AgInGa4 in C2/m by r2SCAN -> absorption of a small sphere in water (400 to 700 nm) 5.3 μm²/μm³, absorption of a small sphere in water (700 to 1350 nm) 1.5 μm²/μm³
Ag2 Au8 Bi1 in C2/m by r2SCAN -> absorption of a small sphere in water (400 to 700 nm) 22 μm²/μm³, absorption of a small sphere in water (700 to 1350 nm) 2.9 μm²/μm³
Ag2 Bi5 Ca5 in C2/m by r2SCAN+rVV10 -> absorption of a small sphere in water (400 to 700 nm) 13 μm²/μm³, absorption of a small sphere in water (700 to 1350 nm) 3.7 μm²/μm³
Mg2Zr2Ir3 in R-3m by r2SCAN -> absorption of a small sphere in water (400 to 700 nm) 17 μm²/μm³, absorption of a small sphere in water (700 to 1350 nm) 5.9 μm²/μm³
Co3 Ga2 Mn3 in Pmmm by r2SCAN -> absorption of a small sphere in water (400 to 700 nm) 15 μm²/μm³, absorption of a small sphere in water (700 to 1350 nm) 4.8 μm²/μm³
Ta2Ru5Rh in Pbam by r2SCAN -> absorption of a small sphere in water (400 to 700 nm) 8.4 μm²/μm³, absorption of a small sphere in water (700 to 1350 nm) 3.7 μm²/μm³
Ag1 Ge1 Yb1 in P-62m by r2SCAN -> absorption of a small sphere in water (400 to 700 nm) 14 μm²/μm³, absorption of a small sphere in water (700 to 1350 nm) 9.0 μm²/μm³
Al1 Ir2 Mg1 in P4/mmm by r2SCAN -> absorption of a small sphere in water (400 to 700 nm) 20 μm²/μm³, absorption of a small sphere in water (700 to 1350 nm) 9.5 μm²/μm³
Al2 Au3 Hf2 Ni1 in P3m1 by r2SCAN -> absorption of a small sphere in water (400 to 700 nm) 12 μm²/μm³, absorption of a small sphere in water (700 to 1350 nm) 5.6 μm²/μm³
CaPd3P in P4/nmm by r2SCAN -> absorption of a small sphere in water (400 to 700 nm) 18 μm²/μm³, absorption of a small sphere in water (700 to 1350 nm) 5.7 μm²/μm³
hexagonal close-packed Ir by r2SCAN -> absorption of a small sphere in water (400 to 700 nm) 8.0 μm²/μm³, absorption of a small sphere in water (700 to 1350 nm) 2.6 μm²/μm³
Ge1 Ir1 Se4 in C2/m by r2SCAN+rVV10 -> absorption of a small sphere in water (400 to 700 nm) 7.9 μm²/μm³, absorption of a small sphere in water (700 to 1350 nm) 7.3 μm²/μm³
Ge1 Rh4 Zn3 in P4/mmm by r2SCAN -> absorption of a small sphere in water (400 to 700 nm) 16 μm²/μm³, absorption of a small sphere in water (700 to 1350 nm) 7.4 μm²/μm³
Ir1 Sn1 Y3 in Cmcm by r2SCAN -> absorption of a small sphere in water (400 to 700 nm) 18 μm²/μm³, absorption of a small sphere in water (700 to 1350 nm) 6.1 μm²/μm³
Ga1 Ir2 Sc4 Zn1 in R-3m by r2SCAN -> absorption of a small sphere in water (400 to 700 nm) 16 μm²/μm³, absorption of a small sphere in water (700 to 1350 nm) 7.4 μm²/μm³
In2 La5 Pd1 in Pbam by r2SCAN -> absorption of a small sphere in water (400 to 700 nm) 22 μm²/μm³, absorption of a small sphere in water (700 to 1350 nm) 5.5 μm²/μm³
C1 F1 La1 in C2/m by r2SCAN -> absorption of a small sphere in water (400 to 700 nm) 28 μm²/μm³, absorption of a small sphere in water (700 to 1350 nm) 12 μm²/μm³
Au3 Ba2 Ga1 in Fmmm by r2SCAN -> absorption of a small sphere in water (400 to 700 nm) 34 μm²/μm³, absorption of a small sphere in water (700 to 1350 nm) 8.2 μm²/μm³
Bi1 C2 Nb4 S1 in P-6m2 by r2SCAN -> absorption of a small sphere in water (400 to 700 nm) 18 μm²/μm³, absorption of a small sphere in water (700 to 1350 nm) 3.6 μm²/μm³
Ni5 Sc6 Zn1 in Cmmm by r2SCAN -> absorption of a small sphere in water (400 to 700 nm) 20 μm²/μm³, absorption of a small sphere in water (700 to 1350 nm) 10 μm²/μm³
Au2 Ga1 Mg1 in P6_3/mmc by r2SCAN -> absorption of a small sphere in water (400 to 700 nm) 18 μm²/μm³, absorption of a small sphere in water (700 to 1350 nm) 4.7 μm²/μm³
Co2CrGe in Fm-3m by r2SCAN -> absorption of a small sphere in water (400 to 700 nm) 6.9 μm²/μm³, absorption of a small sphere in water (700 to 1350 nm) 4.3 μm²/μm³
Ni12 Sc2 Si7 in P-3 by r2SCAN -> absorption of a small sphere in water (400 to 700 nm) 17 μm²/μm³, absorption of a small sphere in water (700 to 1350 nm) 5.9 μm²/μm³
As2 Eu1 O8 Sr2 in R-3m by r2SCAN -> absorption of a small sphere in water (400 to 700 nm) 2.0 μm²/μm³, absorption of a small sphere in water (700 to 1350 nm) 0.45 μm²/μm³
Zr4CoAu in P4/mcc by r2SCAN -> absorption of a small sphere in water (400 to 700 nm) 16 μm²/μm³, absorption of a small sphere in water (700 to 1350 nm) 4.0 μm²/μm³
La2BeSiN in P21/m by r2SCAN -> absorption of a small sphere in water (400 to 700 nm) 17 μm²/μm³, absorption of a small sphere in water (700 to 1350 nm) 7.4 μm²/μm³
Ba2Mg4AlGe3 in P-4m2 by r2SCAN -> absorption of a small sphere in water (400 to 700 nm) 12 μm²/μm³, absorption of a small sphere in water (700 to 1350 nm) 8.1 μm²/μm³
ScRh7 in Fm-3m by r2SCAN -> absorption of a small sphere in water (400 to 700 nm) 11 μm²/μm³, absorption of a small sphere in water (700 to 1350 nm) 1.7 μm²/μm³
Al4 Ba1 in I4/mmm by r2SCAN -> absorption of a small sphere in water (400 to 700 nm) 9.9 μm²/μm³, absorption of a small sphere in water (700 to 1350 nm) 4.5 μm²/μm³
Ti4CN3 in Pm-3m by r2SCAN -> absorption of a small sphere in water (400 to 700 nm) 28 μm²/μm³, absorption of a small sphere in water (700 to 1350 nm) 6.0 μm²/μm³
In2 Mg1 Zr1 in P4/mmm by r2SCAN -> absorption of a small sphere in water (400 to 700 nm) 13 μm²/μm³, absorption of a small sphere in water (700 to 1350 nm) 5.6 μm²/μm³
Ga2 Mg1 Sr1 in Pnma by r2SCAN -> absorption of a small sphere in water (400 to 700 nm) 16 μm²/μm³, absorption of a small sphere in water (700 to 1350 nm) 7.4 μm²/μm³